Simulation summary

formula, symmetry, theory, result
Ti4Si3Ge, P2/m, PET-OMat-S (machine-learned potential), unit-cell volume 120.9 Å³; number of formula units Z 1
Ru6Ir, P-3m1, DFT (PBEsol), volume of the conventional unit cell 187.7 Å³; number of formula units Z 2
Fe3Ni, Cmmm, EAM (force field), unit cell volume (8 atoms) 90.84 Å³
HfZrO, Pmn21, r2SCAN meta-GGA, unit cell volume 93.42 Å³; number of formula units Z 2; volume per atom 15.57 Å³
HfTi3N2, Amm2, SevenNet-l3i5 (machine-learned potential), unit cell volume (12 atoms) 158.8 Å³
NbAu2, P6/mmm, DFT-LDA, volume of the unit cell (Z = 1) 49.38 Å³
Ni3Ag3Sn2, Pm, r2SCAN meta-GGA, unit cell volume 126.9 Å³; number of atoms in the cell 8
Zn4SSe2Te, R3m, DFT (PBEsol), volume of the unit cell (hexagonal axes) 549.0 Å³; number of formula units Z 3; volume per atom 22.88 Å³